GGA-PBEsol run on MnGa3 (space group Fmmm) finished: conventional cell volume (Z = 4) = 222.3 Å³
GGA-PBE run on Sn2SiC (space group Pmm2) finished: unit-cell volume = 85.35 Å³, number of formula units Z = 1
GGA-PBEsol run on Pb3Se2Te (space group I4/mmm) finished: cell volume V = 362.1 Å³, number of formula units Z = 2
r²SCAN run on Sc4BiSe2 (space group Cmcm) finished: unit cell volume (Z = 4) = 636.2 Å³